formula  symmetry  theory  remark  result
BaSrO2  I41/amd  DFT-r2SCAN  -  cell volume V 308.0 Å³; number of formula units Z 4
Ni4Zr3Si2Ge2  #8  DFT-PBEsol  -  cell volume V 315.5 Å³; number of atoms in the cell 22
Pb3Sr  #194  DFT (LDA)  -  cell volume V (8 atoms) 236.2 Å³
RuMoWO9  #99  DFT-PBEsol  -  cell volume V 161.0 Å³; number of formula units Z 1
NiRh2InC  #123  vdW-DF-cx  -  cell volume V (Z = 1) 64.68 Å³
YScS3  Cmcm  PET-OMat-S (machine-learned potential)  -  cell volume V (20 atoms) 415.2 Å³
MnAs2O6  #162  r2SCAN+U  -  cell volume V (9 atoms) 94.41 Å³
Al2CuRu3  #123  DFT-r2SCAN  -  cell volume V 78.37 Å³; number of atoms in the cell 6
MnVN  #109  DFT-PBE  doubtful  cell volume V 122.7 Å³; number of formula units Z 4
Ni3Er4B6  #166  DFT-PBE  -  cell volume V (hexagonal axes) 532.4 Å³; number of atoms in the cell 39; volume per atom 13.65 Å³
CdSnBrCl3  Cmcm  r2SCAN+rVV10  -  cell volume V (24 atoms) 671.8 Å³; volume per atom 27.99 Å³
ZrMg2O4  #12  PET-OMAD-S (machine-learned potential)  -  cell volume V (Z = 2) 180.2 Å³
ordered Sc0.25In0.25Al0.5N  #82  DFT-PBE  -  cell volume V (16 atoms) 204.3 Å³
Li2NbBiO6  R-3  DFT-HSE06  -  cell volume V (hexagonal axes, Z = 3) 330.8 Å³
Cu2ZnO3  #129  rev-vdW-DF2  -  cell volume V (12 atoms) 150.5 Å³
InRh6Ir  #123  PET-OMAD-S (machine-learned potential)  -  cell volume V 113.6 Å³; number of formula units Z 1; volume per atom 14.20 Å³
Ir3Fe  #221  MACE-MPA-0 (machine-learned potential)  -  cell volume V (Z = 1) 56.12 Å³
Mn2MoB4  #71  DFT-r2SCAN  -  cell volume V 119.7 Å³; number of formula units Z 2
β-oxovanadium(IV) sulfate  #62  r2SCAN+U  -  cell volume V 329.6 Å³; number of atoms in the cell 28; volume per atom 11.77 Å³
NbW  Pm-3m  DFT-PBEsol  -  cell volume V 32.89 Å³; number of formula units Z 1; volume per atom 16.45 Å³
WTa12O33  #5  r2SCAN+rVV10  -  cell volume V (Z = 2) 1263 Å³; volume per atom 13.73 Å³
Ag2SiTe3  #44  PET-MAD-S 1.6 (machine-learned potential)  -  cell volume V (Z = 2) 366.9 Å³
Cd4I5Cl  #156  r2SCAN+rVV10  -  cell volume V 344.1 Å³; number of formula units Z 1
yttrium orthoborate  #167  DFT-r2SCAN  -  cell volume V (hexagonal axes, Z = 6) 356.4 Å³
Ir5Au  P4/mmm  DFT-PBEsol  -  cell volume V 87.23 Å³; number of formula units Z 1
Bi3GaIn2  #10  MACE-MPA-0 (machine-learned potential)  doubtful  cell volume V 175.5 Å³; number of formula units Z 1
Zr2HfGaN4  #10  DFT-PBEsol  -  cell volume V (Z = 1) 89.93 Å³
CuCoMo2  #25  DFT-PBEsol  -  cell volume V (Z = 1) 51.50 Å³
theta-CuGa2  #123  DFT-PBE  -  cell volume V 51.83 Å³; number of atoms in the cell 3
Co3Fe2Al  #164  DFT-PBEsol  -  cell volume V (6 atoms) 66.52 Å³
Ni3CrSb4  #164  DFT-r2SCAN  -  cell volume V (Z = 1) 145.0 Å³; volume per atom 18.12 Å³
Sn4Pa  #123  DFT-r2SCAN  -  cell volume V 259.3 Å³; number of atoms in the cell 10